Simulation summary

PtCu2Al [#164] by GGA-PBEsol -> unit cell volume 53.04 Å³, number of atoms in the cell 4
CsFeO3 [#57] by r²SCAN -> conventional cell volume (Z = 4) 379.6 Å³
CsNa2TaSe3O [#8] by GGA-PBEsol -> volume of the conventional unit cell (16 atoms) 453.9 Å³
TaNbO5 [Pmm2] by GGA-PBE -> cell volume 199.1 Å³, number of formula units Z 2, volume per atom 14.22 Å³
MgCdCo2O4 [Pm] by GGA-PBE (remark: not the ground state) -> cell volume V 105.2 Å³, number of formula units Z 1, volume per atom 13.15 Å³
Rb2TaF2Br4 [#12] by GGA-PBEsol -> volume of the unit cell (Z = 2) 526.1 Å³, volume per atom 29.23 Å³
W2IrAg [Pmm2] by PET-OMat-S (machine-learned potential) -> cell volume 62.80 Å³, number of atoms in the cell 4, volume per atom 15.70 Å³
MgTlBi [#216] by PET-OMat-S (machine-learned potential) -> unit cell volume 372.6 Å³, number of formula units Z 4, volume per atom 31.05 Å³
LaScS2 [#166] by r2SCAN+rVV10 -> volume of the conventional unit cell (hexagonal axes) 253.1 Å³, number of formula units Z 3
Ru4RhAl5 [P4/m] by r²SCAN -> volume of the conventional unit cell 132.4 Å³, number of atoms in the cell 10, volume per atom 13.24 Å³
Ba3In2Sn9 [#71] by r²SCAN -> unit cell volume (Z = 2) 894.3 Å³
La2Zn2Al3 [#12] by r²SCAN -> unit-cell volume (14 atoms) 307.7 Å³
Ge2Se3 [#5] by r2SCAN+rVV10 -> cell volume (20 atoms) 557.8 Å³
Chevrel-phase Mo6PbS8 by GFN1-xTB (tight binding) -> unit cell volume (hexagonal axes, 45 atoms) 891.9 Å³, volume per atom 19.82 Å³
CdI2-type zirconium diselenide by rev-vdW-DF2 -> unit cell volume (3 atoms) 76.06 Å³
Zn2InSb2 [P-3m1] by MACE-MPA-0 (machine-learned potential) -> unit-cell volume (5 atoms) 130.4 Å³